{"compound": "Ba-Sr-In compound BaSrIn4", "space_group": "P-6m2", "method": "r²SCAN", "volume of the conventional unit cell [Å³]": 189.1, "number of formula units Z": 1, "volume per atom [Å³]": 31.52}